Simulation summary

Compound	Symmetry	Case	Functional	Remark	Energy of substitution [eV]
beta-beryllia	-	bromine on the oxygen site (Br_O), 1 out of 32	MS-PBEl	doubtful: it includes the strain energy of another functional's geometry	11.68
triclinic CdHg2Zn2Te5	P1	tin on the zinc site (Sn_Zn) (site 2 of 2), 1 out of 6	HSE	doubtful: it includes the strain energy of another functional's geometry	1.36